We ran r2SCAN on monoclinic Ac<sub>2</sub>OsO<sub>6</sub> [P2<sub>1</sub>/c, no. 14] and found that its mean Bader basin volume (Ac) is 21.6 Å³, its mean Bader basin volume (Os) is 9.9 Å³ and its mean Bader basin volume (O) is 15.0 Å³.
We ran r2SCAN on tetragonal Sr<sub>2</sub>CaPd<sub>2</sub> [P4/mbm, no. 127] and found that its mean Bader basin volume (Sr) is 21.4 Å³, its mean Bader basin volume (Ca) is 24.9 Å³ and its mean Bader basin volume (Pd) is 37.5 Å³.
We ran r2SCAN on orthorhombic Mg<sub>2</sub>ZrIr<sub>3</sub> [Cmmm, no. 65] and found that its mean Bader basin volume (Mg) is 4.9 Å³, its mean Bader basin volume (Zr) is 11.6 Å³ and its mean Bader basin volume (Ir) is 24.3 Å³.
When monoclinic Tl<sub>4</sub>UO<sub>2</sub>(CO<sub>3</sub>)<sub>3</sub> [C2/c, no. 15] is calculated with r2SCAN, the mean Bader basin volume (Tl) is 29.7 Å³, the mean Bader basin volume (U) is 14.2 Å³, the mean Bader basin volume (C) is 3.4 Å³ and the mean Bader basin volume (O) is 15.3 Å³.